Calculated properties

1. PdNi3Si4 [R3]: PBE unit cell volume (hexagonal axes) 296.0 Å³, number of formula units Z 3, volume per atom 12.33 Å³
2. B2 ScAg [Pm-3m]: LDA unit cell volume (2 atoms) 37.30 Å³
3. CuK₂P [Cmcm]: PET-OMat-S (machine-learned potential) unit cell volume (Z = 4) 428.0 Å³
4. NiPtIr₂Fe₄ [C2/m]: PBE unit cell volume (Z = 2) 207.4 Å³
5. Pb₂AcKSe₄ [I4/mmm]: PET-MAD-S 1.6 (machine-learned potential) unit cell volume 500.0 Å³, number of atoms in the cell 16
6. AlSnSb [P-3m1]: r2SCAN unit cell volume (6 atoms) 191.7 Å³, volume per atom 31.95 Å³
7. YbTe₂ [P4/nmm]: r2SCAN+rVV10 unit cell volume (6 atoms) 173.9 Å³
8. BeAgF₅ [P4/n]: r2SCAN unit cell volume 165.5 Å³, number of formula units Z 2
9. TaPd3 [Pmmn]: SOGGA unit cell volume (Z = 2) 118.5 Å³
10. RhPdCaGe₂ [I4̄m2]: PBEsol unit cell volume 178.2 Å³, number of atoms in the cell 10
11. PbGeO₂ [Cm]: rev-vdW-DF2 unit cell volume 281.1 Å³, number of formula units Z 4
12. rutile GeO₂ [P4₂/mnm]: PBEsol unit cell volume 56.56 Å³, number of formula units Z 2
13. C₆H₄Br₂O₂S [Pc]: r2SCAN+D3(BJ)-ATM unit cell volume (30 atoms) 410.0 Å³, volume per atom 13.67 Å³
14. CrRb₂O₄ [Fddd]: r2SCAN+U unit cell volume 1130 Å³, number of formula units Z 8, volume per atom 20.18 Å³
15. AlSb [F4̄3m]: PBE unit cell volume 240.8 Å³, number of atoms in the cell 8
16. Hf4GaC2 [Cmcm]: r2SCAN unit cell volume 440.2 Å³, number of atoms in the cell 28, volume per atom 15.72 Å³
17. AgInSn2 [Pmm2]: r2SCAN unit cell volume (4 atoms) 97.12 Å³
18. NbRuN [P4/nmm]: r2SCAN+rVV10 unit cell volume 72.73 Å³, number of atoms in the cell 6
19. SnS2 [I4/mcm]: HSE06 unit cell volume (12 atoms) 269.9 Å³
20. CsCl-type CsBr [Pm-3m]: LDA unit cell volume (2 atoms) 70.94 Å³, volume per atom 35.47 Å³
21. RbAgCuBr4 [P4/nmm]: PBEsol unit cell volume 476.2 Å³, number of atoms in the cell 14
22. Hf₅Sc₂O₁₃ [R3]: r2SCAN unit cell volume (hexagonal axes) 1354 Å³, number of atoms in the cell 120, volume per atom 11.28 Å³
23. EuNaPO₄ [C2/m]: r2SCAN unit cell volume 369.0 Å³, number of atoms in the cell 28
24. BiYTe₃ [R3m]: HSE06+D3 unit cell volume (hexagonal axes) 480.5 Å³, number of atoms in the cell 15, volume per atom 32.03 Å³